formula; space group; system; functional; remark; result
CsNi3AuS2; R-3m; -; r2SCAN; the magnetic order is undecided; "maximum local magnetic moment 0.56 μ_B; magnetisation μ_0M 0.12 T; magnitude of the spin polarization at the Fermi level 51 %; magnetic energy difference ΔE = E_other − E_FM (lowest-energy other order) 0.1 meV per magnetic atom"
NiGaV3Se8; R3m; -; r2SCAN; -; "crystal density 5.61 g/cm^3; ΔE vs. competing phases 5 meV atom⁻¹; cohesive energy 4.00 eV per atom"
Nb7Au; Im-3m; -; LDA; -; theoretical band gap E_g 0.00 eV
RbKS3; Cmc21; (100) surface, 7.4 Å film; r2SCAN; -; surface energy per unit area 0.29 J/m²
Y2PdTe6; C2/m; -; r2SCAN+rVV10; -; V/N 32.3 Å^3/atom
GeV3C3Sn; Pmm2; under 6 GPa; PBEsol; -; "a-axis length 3.270 Å; lattice parameter b 6.642 Å; lattice constant c 5.053 Å; crystal density 5.753 g/cm^3; mean NN distance 1.996 Å; shortest center-to-vertex distance in the C coordination polyhedron 1.897 Å"
NiCuAl; P3m1; -; SevenNet-0 (machine-learned potential); -; formation energy from the elements -0.21 eV per atom
LiMg2Ga; Fm-3m; -; the RPA on formation and cohesion (on PBEsol's orbitals); -; "cohesive energy E_coh from ACFDT-RPA 1.90 eV per atom; RPA formation energy -0.19 eV per atom"
TbMgNi4H4; Pmn21; -; r2SCAN; 4f levels left out; theoretical band gap E_g 0.00 eV
WTaCuAl5; P4/mmm; -; r2SCAN; -; frequency of the lowest Γ-point optical mode (negative values denote imaginary frequencies) 40.87 1/cm
KAg8Mn4Cl24; C2/m; -; r2SCAN+U+rVV10; the magnetic order is undecided; "maximum local magnetic moment 4.45 μ_B; magnetisation μ_0M 0.00 T; magnitude of the spin polarization at the Fermi level 0.0 %; magnetic energy difference ΔE = E_other − E_FM (lowest-energy other order) -1 meV per magnetic atom"
lithium tetrathiophosphate; Pmn21; temperature: 300; Boltzmann equation in r2SCAN; -; "average lattice thermal conductivity at 300 K (r2SCAN) 4.62 W/m-K; worst-direction phonon thermal conductivity k_ph at 300 K (Boltzmann transport, r2SCAN) 3.79 W/m-K; r2SCAN Boltzmann-transport lattice thermal conductivity anisotropy (highest/lowest direction) at 300 K 1.46; average phonon broadening relative to mode frequency at 300 K from the BTE with the r2SCAN functional 2.0 %; fractional contribution of intermode tunnelling to κ_ph at T = 300 K from the phonon Boltzmann equation in r2SCAN 4 %"
MgZn(CN2)2; C2/m; -; HSE06; -; formation energy from the elements -0.32 eV per atom
calcium phosphinate; C2/c; -; r2SCAN+rVV10; -; net spin moment 0.00 μB per atom
Ru3P2; Pn-3m; -; r2SCAN; -; theoretical band gap E_g 0.00 eV
BaMg4GeAs2; P4/mmm; -; HSE06; -; theoretical band gap E_g 0.87 eV